Simulation summary

Compound & Space group & Case & Theory & Remark & Conduction band minimum below the vacuum level [eV] & expt. \\
\hline
K5AuP2 & P63/mmc & (0001) surface, ending in K over P, from the bulk band edges & HSE06 & - & 0.84 & - \\
LaP5 & P21/m & (011) surface, ending in P over P, P and P, from the bulk band edges & r²SCAN & - & 4.49 & - \\
cubic CaTiF6 & No. 225 & (001) slab, 12.3 Å film & LDA & - & 4.92 & - \\
hexagonal Ta3TeI7 & No. 186 & isolated sheet, 2 layers & HSE06+D3(BJ) & doubtful & 5.04 & - \\
α-cristobalite SiO2 & - & (001) slab, terminated by O over Si, from the bulk band edges & r²SCAN & - & 3.85 & SiO2 (phase not stated): surface electron affinity 0.9 eV \\
orthorhombic Ba4Ru3O10 & No. 64 & (001) slab, terminated by a half-occupied layer of O over RuO2, from the bulk band edges & r²SCAN & - & 3.86 & - \\
rhombohedral NiGaO3 & No. 148 & (110) slab, 8.0 Å film & GGA-PBEsol & - & 6.79 & - \\
CrSiF6 & P-1 & (010) surface, ending in F over 2 F, from the bulk band edges & r²SCAN+U & - & 4.23 & - \\
orthorhombic SbO(AsO4) & No. 19 & (001) slab, terminated by 2 O over Sb, from the bulk band edges & HSE06 & - & 6.78 & - \\
rhombohedral NaLuS2 & No. 166 & (10-14) slab, terminated by S over NaLu, from the bulk band edges & r²SCAN & - & 2.75 & - \\
GdCuO2 & - & (11-20) film, about 7 Å thick (on the ordered crystal's own axes), with Ga for the outermost Gd & HSE06 & - & 3.08 & - \\
MgZnSe2 & I-42d & (110) surface, ending in MgZnSe2 over MgZnSe2, from the bulk band edges & HSE06 & - & 3.52 & - \\